Crystal  Symmetry  System  Method  Remark  Result  measured
6H-zinc monosulfide  -  Al replacing Zn, Wyckoff position 2b at (1/3, 2/3, 0.17)  r2SCAN with HSE06 band edges  -  (1+/0) charge transition level above the VBM 3.35 eV; donor ionization energy (1+/0) 0.04 eV  ZnS (phase not stated): defect level below the conduction band = 100 meV (for Al, donor), defect level below the conduction band = 0.1 eV (for Al, donor, Al on Zn site)
RbNaS  P4/nmm  S vacancy  DD-RSH-CAM  further charges may be stable  (2+/1+) charge transition level above the VBM 2.07 eV; (2+/1+) charge transition level below the CBM 2.70 eV; (1+/0) charge transition level above the VBM 3.32 eV; donor ionization energy (1+/0) 1.44 eV  -
wurtzite BP  P63mc  B on P's site  r2SCAN with HSE06 band edges  further charges may be stable  (1−/2−) charge transition level above the VBM 1.06 eV; (1−/2−) charge transition level below the CBM 0.65 eV  -
HfO2  Pca21  Sc on Hf's site next to Ta on Hf's site  r2SCAN  some electrons of Sc_Hf–Ta_Hf(-6) may be the host's own; Sc_Hf–Ta_Hf(-6) may not be converged; some electrons of Sc_Hf–Ta_Hf(-8) may be the host's own; Sc_Hf–Ta_Hf(-8) may not be converged  (6−/8−) charge transition level above the VBM 5.12 eV  -